Calculated properties

Rh8CoNi in P2/m, monoclinic | r2SCAN (remark: doubtful) | ω_max(Γ) of the simulation cell 266.1 cm-1 | Rh4Co–Rh4Ni mixing energy (R-3m endmembers as reference) -4.030 meV per atom